Calculations on La$_{4}$O$_{2}$Se$_{3}$ (space group C2/m) with r²SCAN yield a unit-cell volume of 432.0 Å³, a number of atoms in the cell of 18 and a volume per atom of 24.00 Å³.
With PET-OMat-S (machine-learned potential), we obtain for Co2Ni2SiGe (space group Pm) a unit-cell volume of 135.0 Å³ and a number of formula units Z of 2.
With PBEsol, we obtain for Mg$_{4}$SbAs$_{7}$ (space group P1) a unit-cell volume (12 atoms) of 331.8 Å³.
With r²SCAN+rVV10, we obtain for SrB$_{2}$C$_{2}$ (space group I4/mcm) a unit-cell volume (Z = 4) of 235.2 Å³.
Calculations on BaRu$_{2}$BiP (space group I4mm) with PET-OMAD-S (machine-learned potential) yield a unit-cell volume of 223.9 Å³ and a number of atoms in the cell of 10.
Calculations on RbTl$_{2}$CO$_{3}$F (space group P2$_{1}$/m) with SevenNet-0 (machine-learned potential) yield a unit-cell volume of 321.5 Å³ and a number of formula units Z of 2.
With r²SCAN+rVV10, we obtain for Ag$_{2}$MnSiSe$_{4}$ (space group Pmn2$_{1}$) a unit-cell volume of 389.0 Å³ and a number of formula units Z of 2.
With PET-MAD-S 1.6 (machine-learned potential), we obtain for In$_{2}$PAs (space group P4/mmm) a unit-cell volume of 87.46 Å³ and a number of atoms in the cell of 4.
With rev-vdW-DF2, we obtain for InSiTe$_{3}$ (space group P$\bar{3}$1m) a unit-cell volume of 312.0 Å³ and a number of atoms in the cell of 10.
With HSE06, we obtain for Nb$_{3}$Mo$_{2}$CrN$_{6}$ (space group C2/m) (remark: not the ground state; doubtful) a unit-cell volume (24 atoms) of 237.7 Å³ and a volume per atom of 9.906 Å³.
Calculations on Ba$_{4}$YRe$_{2}$O$_{12}$ (space group R$\bar{3}$m) with r²SCAN yield a unit-cell volume (hexagonal axes, Z = 3) of 831.1 Å³ and a volume per atom of 14.58 Å³.
Calculations on Li$_{2}$Al$_{2}$SSe$_{3}$ (space group C2) with PET-OMAD-S+D3(BJ) (machine-learned potential) yield a unit-cell volume of 337.2 Å³ and a number of atoms in the cell of 16.
With r²SCAN+rVV10, we obtain for TlAuGe2Br4 (space group I4/mcm) a unit-cell volume (Z = 4) of 881.0 Å³.
With PBEsol, we obtain for MoFe3 (space group Cmcm) a unit-cell volume (Z = 4) of 190.2 Å³ and a volume per atom of 11.89 Å³.
Calculations on Ta$_{3}$Ni$_{4}$Pt$_{2}$ (space group I4/mmm) with r²SCAN yield a unit-cell volume (Z = 2) of 254.0 Å³.
With HSE06, we obtain for Sr4CdS5 (space group I4/m) a unit-cell volume of 522.3 Å³ and a number of atoms in the cell of 20.